Computed values

Q: What does GFN1-xTB (tight binding) give for Nb (space group Fm-3m) (remark: doubtful: the cell is unstable against strain in DFT)?
A: The elastic modulus C11 is 35.41 GPa, the elastic modulus C12 is 109.0 GPa and the elastic modulus C44 is -25.46 GPa.

Q: What does rev-vdW-DF2 give for SrO (space group P4/nmm) (remark: doubtful: the cell is unstable against strain in DFT)?
A: The elastic modulus C11 is -30.83 GPa, the elastic modulus C12 is 253.2 GPa, the elastic modulus C13 is -13.43 GPa, the elastic modulus C33 is 73.50 GPa and the elastic modulus C44 is 4.51 GPa.

Task: estimate the SevenNet-0 (machine-learned potential) result for ScRuCd2 (space group Fm-3m).
Answer: elastic modulus C11 72.02 GPa, elastic modulus C12 88.71 GPa and elastic modulus C44 29.87 GPa

Task: estimate the PET-OMAD-S (machine-learned potential) result for δ-niobium dihydride.
Answer: elastic modulus C11 184.6 GPa, elastic modulus C12 193.2 GPa and elastic modulus C44 26.25 GPa

Task: estimate the SevenNet-l3i5+D3(BJ) (machine-learned potential) result for potassium azide (space group R-3m).
Answer: elastic modulus C11 31.05 GPa, elastic modulus C12 16.78 GPa, elastic modulus C13 18.16 GPa, elastic modulus C33 55.60 GPa and elastic modulus C44 -1.74 GPa